Computed values

* Au3Ge2Bi2 (space group C2/m): r2SCAN+rVV10 (remark: metallic, and in good metals electrons carry most of the heat) B/G 5.84, longitudinal wave velocity 2.64 km/s, shear wave velocity 0.99 km/s, mean acoustic wave velocity 1.12 km/s, Debye temperature θ_D 115 K, theoretical minimum κ_L 0.31 W/mK